DFT results

Within r2SCAN meta-GGA, monoclinic Tl3CeRh2S6 in No. 12 is found to have a cell volume V of 536.4 Å³, a number of formula units Z of 2 and a volume per atom of 22.35 Å³.
hexagonal BaAgP in No. 187 was studied in MS-PBEl, where its cell volume V equals 79.41 Å³ and its number of formula units Z equals 1.
cubic ThGe in No. 225 was studied in r2SCAN meta-GGA, where its cell volume V (8 atoms) equals 226.2 Å³.
CsSmS2 in P63/mmc was studied in r²SCAN+rVV10, where its cell volume V equals 238.8 Å³ and its number of atoms in the cell equals 8.
Within r²SCAN+rVV10, Y3BiO6 in P21 is found to have a cell volume V of 1218 Å³ and a number of atoms in the cell of 80.
Within r2SCAN meta-GGA, tetragonal Ba3Sn2 in No. 127 is found to have a cell volume V of 432.3 Å³ and a number of formula units Z of 2.
Ti4Al3 in P6/mmm was studied in DFT (PBEsol), where its cell volume V (Z = 1) equals 111.3 Å³.
Within AM05, InGa3Sb2As2 in P3m1 is found to have a cell volume V of 221.6 Å³ and a number of formula units Z of 1.
Within PET-OMat-S (machine-learned potential), cubic Sr2ZnWO6 in No. 225 is found to have a cell volume V (Z = 4) of 525.0 Å³.
Within PBE+D3(BJ), HfZrSe3Te in P21/m is found to have a cell volume V of 305.9 Å³ and a number of formula units Z of 2.
YTh2O2Se3 in I4/mmm was studied in r2SCAN meta-GGA, where its cell volume V equals 350.4 Å³ and its number of formula units Z equals 2.
Within r2SCAN meta-GGA, cubic TiIrCuAl in No. 216 is found to have a cell volume V of 222.7 Å³ and a number of formula units Z of 4.
Ge2Al2S5 in P-3m1 was studied in DFT-LDA, where its cell volume V (Z = 1) equals 164.5 Å³.
Within r2SCAN meta-GGA, monoclinic Cu2HgTiSSe3 in No. 8 is found to have a cell volume V of 360.5 Å³ and a number of atoms in the cell of 16.
tetragonal Cs3Al12O4N10 in No. 111 was studied in r²SCAN+rVV10, where its cell volume V (29 atoms) equals 482.3 Å³ and its volume per atom equals 16.63 Å³.
trigonal GaAlN2 in No. 156 was studied in PET-MAD-S 1.6+D3(BJ) (machine-learned potential), where its cell volume V (4 atoms) equals 43.21 Å³.